Calculated properties

Calculations on Hg$_{2}$SnF$_{6}$ (C2/m, monoclinic) with PBE yield a volume of the unit cell (Z = 2) of 370.4 Å³. With HSE06, we obtain for Ca2AuN (R-3m) a cell volume (hexagonal axes, 12 atoms) of 246.1 Å³. With r²SCAN, we obtain for Os$_{2}$Sb$_{2}$TeS (P$\bar{1}$, triclinic) a cell volume V of 248.0 Å³ and a number of atoms in the cell of 12. Calculations on Ru$_{5}$Cu$_{3}$ (P$\bar{6}$m2, hexagonal) with r2SCAN-L yield a volume of the unit cell (8 atoms) of 106.1 Å³.